First-principles data

At the DFT-LDA level, niobium carbide (NbC) (P6̄2m) shows a near-Fermi-level density of states (DOS, window half-width ≈ 0.4 eV) of 0.642 states/eV per atom.